DFT results

At the r2SCAN+rVV10 shifted to the HSE06 gap level, C17H13BF2N2O (P-1) shows a calculated absorption onset energy minus bandgap of 0.03 eV, a lowest photon energy with direct absorption coefficient α_dir ≥ 10 μm⁻¹ of 2.51 eV, a direct optical absorption coefficient α at λ = 589 nm of 0.00 per μm and an ideal solar cell efficiency for a 0.5 μm thick absorber with direct absorption only of 12.1 %.

At the r²SCAN level, CoRhAs (Pnma, no. 62) shows a Bader partial charge averaged over Co sites of 0.20 e, a Bader partial charge averaged over Rh sites of -0.08 e and a Bader partial charge averaged over As sites of -0.12 e.

At the PBEsol level, TmAgSe2 (P212121) shows a mean density of states in a window of roughly ±0.4 eV centred on E_F of 1.811 states/eV per atom, a DOS spin polarization near E_F of -76.40 % and a largest single-site spin moment (m_max) of 1.536 μ_B.

According to r2SCAN+rVV10 and r2SCAN, Sb2Te2Se (R3m, no. 160) has an orientationally averaged clamped-ion permittivity of 32.56.

According to r²SCAN, La5Sn (Cmmm, no. 65) has a V_zz at the Sn nucleus of 6.17 ×10²¹ V/m² and a Sn quadrupolar asymmetry parameter η_Q of 0.48.

At the r2SCAN shifted to the HSE06 gap level, NaSr3TaS6 (R-3c, no. 167) shows a static index of refraction (electronic only) of 2.53, an optical dielectric constant of 6.39, a real part of the complex refractive index at 589 nm of 3.04, a long-wavelength birefringence of 0.087, a birefringence at 589 nm of 0.317 and a lowest photon energy with direct absorption coefficient α_dir ≥ 1 μm⁻¹ of 2.20 eV.

At the r²SCAN level, Cm(BF4)3 (P63/m, no. 176) shows a depth of the other spin channel's band edge below the valence band maximum of 0.96 eV and an absolute difference between majority- and minority-spin CBM energies of 2.86 eV.

According to HSEsol, Mg4ZnCd3Al4 (P-43m, no. 215) has an average volume per atom of 21.4 A^3/atom.

According to r²SCAN, Li2CdO2 (P-3m1, no. 164) has a ρ_calc of 5.21 g cm⁻³, an E_hull (compound itself excluded from the hull) of -1 meV atom⁻¹ and a cohesive energy E_c of 3.67 eV per atom.

According to HSE03, Ni3In2Bi (P6/mmm, no. 191) has a calculated electronic band gap of 0.00 eV.

At the r²SCAN level, CuMnSe2 (P-4m2, no. 115) shows an imaginary dielectric function ε_2 (interband only) at 3 eV of 5.8 and an imaginary dielectric function ε_2 (interband only) at 5 eV of 5.0.

At the r²SCAN level, LaY2ScO (P4/mmm) shows an average volume per atom of 24.5 A^3/atom.